Simulation summary

r²SCAN gives ordered In0.5Al0.5Bi (space group #160) (on the lattice of InAlSb2) a lowest optical phonon at the zone centre (negative if imaginary) of 14.29 cm⁻¹.

MACE-MPA-0 (machine-learned potential) gives Ba1 Ir1 Pt1 Si2 (space group #119) (remark: doubtful: it relaxed to a cell whose proportions differ from the given one's by over 8%) a lowest optical phonon at the zone centre (negative if imaginary) of 72.12 cm⁻¹.

r²SCAN gives MoAs2 (space group C2/m) (+1.6% biaxial strain in the (001) plane, other dimensions held) a lowest optical phonon at the zone centre (negative if imaginary) of 136.9 cm⁻¹.

SevenNet-0 (machine-learned potential) predicts that CaPbSeS (space group P4mm) has a lowest optical phonon at the zone centre (negative if imaginary) of 31.00 cm⁻¹.

GGA-PBEsol gives CdSnPAs (space group I212121) (-2% biaxial strain in the (100) plane) a lowest optical phonon at the zone centre (negative if imaginary) of 43.29 cm⁻¹.

PET-OMat-S (machine-learned potential) gives Fe6 Ge1 Ru1 (space group #123) a lowest optical phonon at the zone centre (negative if imaginary) of 113.9 cm⁻¹.

HSE predicts that Cd1 Na1 O2 Rb1 (space group #12) has a lowest optical phonon at the zone centre (negative if imaginary) of 43.65 cm⁻¹.

MACE-MPA-0 (machine-learned potential) predicts that Cu4 P2 Sr1 (space group #166) (on the lattice of BaCu4P2) has a lowest optical phonon at the zone centre (negative if imaginary) of 66.53 cm⁻¹.

HSE predicts that Cu3 In1 (space group #221) has a lowest optical phonon at the zone centre (negative if imaginary) of 110.7 cm⁻¹.

DFT-LDA predicts that Mg2 O4 Pd1 (space group #65) has a lowest optical phonon at the zone centre (negative if imaginary) of 165.7 cm⁻¹.

GGA-PBEsol predicts that Fr1 Lu1 Se2 (space group #166) (-0.8% biaxial strain in the (10-10) plane) has a lowest optical phonon at the zone centre (negative if imaginary) of 46.33 cm⁻¹, a mean electronic relative permittivity of 6.293 and a long-wavelength refractive index (mean over directions) of 2.509.

vdW-DF predicts that Hg1 P2 (space group #194) (at 8 GPa) (remark: doubtful: it relaxed to a cell whose proportions differ from the given one's by over 8%) has a lowest optical phonon at the zone centre (negative if imaginary) of 34.33 cm⁻¹.